Simulation summary

ordered Al0.5Ga0.5P (#156) was studied in DFT-PBE, where its cell volume (8 atoms) equals 166.9 Å³. Within MACE-MPA-0 (machine-learned potential), CoRu (#65) is found to have a cell volume (Z = 2) of 51.99 Å³.